{"compound": "NaNi2As2", "space_group": "I4/mmm", "method": "DFT-r2SCAN", "density [g/cm³]": 6.00, "energy above competing phases [meV/atom]": -4, "cohesive energy [eV/atom]": 3.62, "states at Fermi level [per eV per atom]": 0.55}
{"compound": "SrAcAsTe", "space_group": "R3m, #160", "method": "DFT-r2SCAN", "density [g/cm³]": 6.03, "energy above competing phases [meV/atom]": 55, "cohesive energy [eV/atom]": 4.47}